Simulation summary

According to r2SCAN, Ga2Pt2Ba3 (Immm, No. 71) has a bulk resistivity times mean free path along the axis where the product is largest of 50.9 ×10⁻¹⁶ Ω m². According to r2SCAN, V3SnAg2S6 (P-62m, No. 189) has a bulk resistivity times mean free path along the axis where the product is largest of 33.6 ×10⁻¹⁶ Ω m². According to r2SCAN, InRuLa2C (P4/mmm, No. 123) has a bulk resistivity times mean free path along the axis where the product is largest of 19.3 ×10⁻¹⁶ Ω m². According to r2SCAN, Ga3Ru2NiZr3 (P-62m, No. 189) has a bulk resistivity times mean free path along the axis where the product is largest of 35.2 ×10⁻¹⁶ Ω m². According to r2SCAN, AuMgCa (Pnma, No. 62) has a bulk resistivity times mean free path along the axis where the product is largest of 20.6 ×10⁻¹⁶ Ω m². At the r2SCAN level, Al5AuCo4 (P4/mmm, No. 123) shows a bulk resistivity times mean free path along the axis where the product is largest of 25.7 ×10⁻¹⁶ Ω m². At the r2SCAN level, AlNb14Ta (P4/mmm, No. 123) shows a bulk resistivity times mean free path along the axis where the product is largest of 7.06 ×10⁻¹⁶ Ω m². At the r2SCAN level, Hf2MgC (P63/mmc, No. 194) shows a bulk resistivity times mean free path along the axis where the product is largest of 41.7 ×10⁻¹⁶ Ω m².